{"compound": "tetragonal CaMnIn5", "space_group": "No. 123", "method": "r2SCAN meta-GGA", "modulus of rigidity [GPa]": 24.7, "Young modulus [GPa]": 63.0, "lateral contraction ratio ν": 0.27, "ρ [g/cm³]": 6.52, "bulk modulus B [GPa]": 45.8, "universal anisotropy factor AU": 0.27}
{"compound": "rhombohedral NiMnO3", "space_group": "No. 161", "method": "HSE06 hybrid DFT", "average volume per atom [Å³ per atom]": 9.3}